Computed values

Task: estimate the r²SCAN + SOC result for holes in ScOCl (space group Pmmn).
Answer: peak thermoelectric power factor per relaxation time at 300 K 23 ×10¹⁰ W/(m K² s), peak thermoelectric power factor per relaxation time at 600 K 45 ×10¹⁰ W/(m K² s) and peak thermoelectric power factor per relaxation time at 900 K 56 ×10¹⁰ W/(m K² s)

Q: What does DFT-r2SCAN give for Nb₂Y₂Ge₂C (space group I4/mmm)?
A: The site-resolved magnetic moment (Y) is 0.03 μB.

Task: estimate the BLYP result for V₂Ba₂O₇ (space group C2/m) (remark: doubtful: it includes the strain energy of another functional's geometry).
Answer: E_form -2.96 eV atom⁻¹

Q: What does r²SCAN + SOC give for PtSnSe (space group Pca21) (remark: The undoped crystal's own electrons and holes change the coefficient by 10 μV/K or more up to 10¹⁹ per cm³ at 600 K and up to 10²⁰ at 900 K, and the second set's often at heavier doping and lower temperature too. Those values, of which some even have their sign reversed, hang on the gap, and on giving electrons and holes the same relaxation time. r2SCAN usually makes a gap too narrow. HSE06 gives these bands a gap of 0.67 eV)?
A: The undoped Seebeck coefficient at 300 K in the density-of-states scattering model is -693 μV K⁻¹, the undoped Seebeck coefficient at 600 K in the density-of-states scattering model is -362 μV K⁻¹ and the undoped Seebeck coefficient at 900 K in the density-of-states scattering model is -241 μV K⁻¹.

Task: estimate the r²SCAN+rVV10 with HSE06 band edges result for GdAlO₃(001) grown on Gd₂O₃(110) (remark: 4f levels left out).
Answer: VBO (film − the substrate) -0.136 eV and CBO (film − the substrate) 1.31 eV

Q: What does sX-LDA give for AlScN₂ (space group P4/mmm) (4.5 GPa)?
A: The calculated E_gap is 1.54 eV.

Q: What does PET-MAD-S 1.6 (machine-learned potential) give for InTiGa2 (space group P4/mmm)?
A: The lowest Γ-point phonon frequency excluding acoustic modes (imaginary reported as negative) is 108.1 cm-1.

Task: estimate the r²SCAN+rVV10 result for Tl₂U₃Po₆ (space group C2/m).
Answer: total DOS at the Fermi energy calculated with SOC 0.41 per eV per atom

Task: estimate the r²SCAN with HSE06 band edges result for a Nb dopant on a Hf site in β-HfSrS₃ (remark: further charges may be stable).
Answer: ZPL energy for hole capture by the 0 charge state 1.52 eV, structural relaxation energy after a defect of charge 0 captures a hole 0.31 eV, mean phonon energy ħω for hole capture at q = 0 39 meV, lower bound on the Huang–Rhys factor S for hole capture in charge state 0 8.1, crossing-point barrier for nonradiative multiphonon hole capture by the center in charge state 0 1.18 eV and PL band maximum ħω_max for radiative capture of a VBM hole in charge state 0 1.21 eV

Q: What does DFT-r2SCAN give for the neutral H interstitial in Cu₃Ni (space group I4/mmm) (cell size N_atoms = 32)?
A: The electronic density of states near the Fermi level (within about 0.4 eV) is 0.504 states/eV per atom.

Q: What does DFT-r2SCAN give for In₂Ag₂Hf₃ (space group C2/m)?
A: The shortest Ag–Ag distance is 2.85 Å, the shortest Ag–In distance is 2.88 Å and the shortest Hf–Ag distance is 2.93 Å.

Q: What does DFT-r2SCAN give for Mg₆SeS₅ (space group C2/m) (temp. 600 K)?
A: The intragranular κ_lat along the a axis (grain size 100 nm) is 2.4 W/m-K, the lattice thermal conductivity along the b axis within a single 100 nm grain is 2.3 W/m-K and the intragranular κ_lat along the c axis (grain size 100 nm) is 2.5 W/m-K.

Q: What does DFT-HSE06 give for UPt2Sn (space group P63/mmc) (+1.6% biaxial strain in the (0001) plane)?
A: The electronic density of states near the Fermi level (within about 0.2 eV) is 0.532 states/eV per atom, the spin polarization ratio near the Fermi energy is -1.32 % and the largest on-site spin moment is 1.943 μB.

Q: What does DFT-r2SCAN give for Ir3Si (space group I4/mcm)?
A: The elastic constant C11 is 467 GPa, the elastic constant C12 is 229 GPa, the elastic constant C13 is 239 GPa, the elastic constant C33 is 549 GPa and the elastic constant C66 is 161 GPa.

Q: What does DFT (LDA) give for ZnCu₂I₄ (space group I4̄2m)?
A: The bulk modulus is 28 GPa.

Task: estimate the r²SCAN+rVV10 result for ZnCa₂SbP (space group P2₁/m).
Answer: EFG tensor eigenvalue V_zz for Zn 12.0 ×10²¹ V/m², (V_xx − V_yy)/V_zz at the Zn site 0.52, magnitude of C_Q(Zn) 35.5 MHz, highest-frequency Zn NQR line 10.1 MHz, EFG tensor eigenvalue V_zz for Sb -4.07 ×10²¹ V/m² and (V_xx − V_yy)/V_zz at the Sb site 0.80

Q: What does DFT-PBEsol give for AuBaP (space group P6₃/mmc) (remark: doubtful)?
A: The room-temperature resistivity is 64.9 uOhm cm.

Q: What does DFT-r2SCAN give for PtNb₆Ti₂ (space group C2/m)?
A: The CIELAB lightness L* is 84, the a* coordinate in CIELAB color space is 0.00, the CIELAB yellow-blue coordinate b* is 6 and the C* is 6.

Task: estimate the r²SCAN+U result for Ca2Mn(PO4)2·2H2O (space group P-1).
Answer: net spin moment 0.00 Bohr magnetons per atom

Task: estimate the DFT-r2SCAN result for GaInBa (space group C2/m).
Answer: shortest Ga–Ga distance 2.71 Å, shortest In–Ga distance 2.95 Å and shortest Ba–Ga distance 3.42 Å

Q: What does DFT-r2SCAN give for Rh₂CoTa (space group P4/mmm)?
A: The optical reflectivity R at 450 nm is 62 %, the optical reflectivity R at 550 nm is 61 %, the optical reflectivity R at 633 nm is 60 % and the optical reflectivity R at 650 nm is 60 %.

Q: What does r²SCAN+rVV10 give for SiH₂Cl₂ (space group Fdd2)?
A: The energy offset between the first and second valence bands is 0.37 eV.

Q: What does HSE06 + SOC give for holes in VAg₃Se₂S₂ (space group Cmm2)?
A: The Seebeck coefficient at 900 K and a carrier concentration of 1e+18 cm⁻³ is 708 μV K⁻¹, the Seebeck coefficient at 900 K and a carrier concentration of 1e+19 cm⁻³ is 510 μV K⁻¹, the Seebeck coefficient at 900 K and a carrier concentration of 1e+20 cm⁻³ is 318 μV K⁻¹ and the Seebeck coefficient at 900 K and a carrier concentration of 1e+21 cm⁻³ is 143 μV K⁻¹.

Task: estimate the DFT-PBEsol result for Re2WNi12 (space group I4/m).
Answer: c33 372.9 GPa, c44 174.1 GPa, highest zone-center phonon frequency of the computed cell 301.4 cm-1, enthalpy of mixing ΔH_mix from the I4/m end members ReNi₄ and WNi₄ -2.421 meV atom⁻¹, ν (Hill average) 0.304 and longitudinal sound speed in the polycrystalline material 5.903 km/s